Computed values

Compound; Symmetry; Method; Volume of the unit cell (Z = 1) [Å³]
TiNbNi4Al2; P4/mmm; AM05; 101.4